Computed values

r²SCAN+rVV10 run on Ba2ScGaSe5 [Cmc21], at 600 K finished: frequency below which heat is carried (50%) = 37 cm-1, frequency below which heat is carried (90%) = 106 cm-1
r²SCAN run on Mg2ZnSe2S [No. 36], at T = 600 K finished: frequency below which heat is carried (50%) = 42 cm-1, frequency below which heat is carried (90%) = 96 cm-1
r²SCAN run on Yb2Sn2O7 pyrochlore, at T = 600 K finished: frequency below which heat is carried (50%) = 48 cm-1, frequency below which heat is carried (90%) = 241 cm-1
r²SCAN run on layered perovskite La2Ti2O7 [No. 4], at T = 300 K finished: frequency below which heat is carried (50%) = 57 cm-1, frequency below which heat is carried (90%) = 259 cm-1
r²SCAN+rVV10 run on AgInGeSe4 [I-4], at 600 K finished: frequency below which heat is carried (50%) = 22 cm-1, frequency below which heat is carried (90%) = 55 cm-1
r²SCAN run on Sr2Hf3O8 [C2/m], at 300 K finished: frequency below which heat is carried (50%) = 48 cm-1, frequency below which heat is carried (90%) = 136 cm-1
r²SCAN+rVV10 run on BaCaMgSbP [No. 36], at T = 600 K finished: frequency below which heat is carried (50%) = 41 cm-1, frequency below which heat is carried (90%) = 144 cm-1
r²SCAN run on MgPdPt2O6 [No. 65], at T = 300 K finished: frequency below which heat is carried (50%) = 76 cm-1, frequency below which heat is carried (90%) = 184 cm-1
r²SCAN run on Cd5OS4 [No. 119], at T = 300 K finished: frequency below which heat is carried (50%) = 37 cm-1, frequency below which heat is carried (90%) = 88 cm-1
r²SCAN run on Cu3Au-type PtCu3, at T = 300 K finished: frequency below which heat is carried (50%) = 74 cm-1, frequency below which heat is carried (90%) = 164 cm-1
r²SCAN run on SrCaAl4O8 [Imm2], at 300 K finished: frequency below which heat is carried (50%) = 70 cm-1, frequency below which heat is carried (90%) = 428 cm-1
r²SCAN run on CuAuGa2O4 [No. 187], at T = 300 K finished: frequency below which heat is carried (50%) = 66 cm-1, frequency below which heat is carried (90%) = 205 cm-1
r²SCAN+U run on Sr3CoRuO6 [No. 15], at T = 600 K finished: frequency below which heat is carried (50%) = 58 cm-1, frequency below which heat is carried (90%) = 179 cm-1
r²SCAN+rVV10 run on Ca4Sb2Te [No. 122], at T = 300 K finished: frequency below which heat is carried (50%) = 43 cm-1, frequency below which heat is carried (90%) = 99 cm-1
r²SCAN+rVV10 run on MgSn5Te6 [C2/m], at 300 K finished: frequency below which heat is carried (50%) = 34 cm-1, frequency below which heat is carried (90%) = 82 cm-1
r²SCAN run on Al3CrS6 [No. 146], at T = 600 K finished: frequency below which heat is carried (50%) = 85 cm-1, frequency below which heat is carried (90%) = 188 cm-1
r²SCAN run on YScOSe2 [P4/nmm], at 300 K finished: frequency below which heat is carried (50%) = 83 cm-1, frequency below which heat is carried (90%) = 387 cm-1
r²SCAN run on Cu2O(SeO3) [No. 14], at T = 600 K finished: frequency below which heat is carried (50%) = 43 cm-1, frequency below which heat is carried (90%) = 184 cm-1
r²SCAN+U run on Mg5Ni3O8 [No. 166], at T = 600 K finished: frequency below which heat is carried (50%) = 110 cm-1, frequency below which heat is carried (90%) = 347 cm-1
r²SCAN run on KGdW2O8 [No. 15], at T = 600 K finished: frequency below which heat is carried (50%) = 55 cm-1, frequency below which heat is carried (90%) = 619 cm-1
r²SCAN run on Sr2PrSbO6 [P21/c], at 300 K finished: frequency below which heat is carried (50%) = 56 cm-1, frequency below which heat is carried (90%) = 187 cm-1
r²SCAN run on LiErO2 [P21/c], at 300 K finished: frequency below which heat is carried (50%) = 55 cm-1, frequency below which heat is carried (90%) = 178 cm-1
r²SCAN run on Cu2ZnSiTe2Se2 [No. 42], at T = 600 K finished: frequency below which heat is carried (50%) = 33 cm-1, frequency below which heat is carried (90%) = 73 cm-1
r²SCAN+U run on Ni4TiGeO8 [No. 216], at T = 600 K finished: frequency below which heat is carried (50%) = 77 cm-1, frequency below which heat is carried (90%) = 179 cm-1
r²SCAN+U run on SrNi2TeO6 [No. 146], at T = 300 K finished: frequency below which heat is carried (50%) = 49 cm-1, frequency below which heat is carried (90%) = 126 cm-1
r²SCAN+U run on NiGa2GeO6 [No. 15], at T = 300 K finished: frequency below which heat is carried (50%) = 71 cm-1, frequency below which heat is carried (90%) = 169 cm-1
r²SCAN+rVV10 run on KMnBi [No. 129], at T = 300 K finished: frequency below which heat is carried (50%) = 30 cm-1, frequency below which heat is carried (90%) = 71 cm-1
r²SCAN run on LaMnOSe2 [No. 12], at T = 600 K finished: frequency below which heat is carried (50%) = 61 cm-1, frequency below which heat is carried (90%) = 132 cm-1
r²SCAN run on PdAlCr4S8 [I-4m2], at 300 K finished: frequency below which heat is carried (50%) = 53 cm-1, frequency below which heat is carried (90%) = 147 cm-1
r²SCAN+U run on LaCrSbO6 [No. 9], at T = 300 K finished: frequency below which heat is carried (50%) = 59 cm-1, frequency below which heat is carried (90%) = 186 cm-1
r²SCAN run on phenakite-type BeP2N4, at T = 300 K finished: frequency below which heat is carried (50%) = 123 cm-1, frequency below which heat is carried (90%) = 252 cm-1
r²SCAN run on Zr3O3N2 [No. 8], at T = 600 K finished: frequency below which heat is carried (50%) = 70 cm-1, frequency below which heat is carried (90%) = 224 cm-1